Simulation summary

a monoclinic Hf2Lu5MgN8(001) slab in C2/m was studied in the study of adsorption in HSE06+D4 (starting from r²SCAN's structures), where its adsorption energy ΔE_O calculated with HSE06+D4 equals -0.22 eV.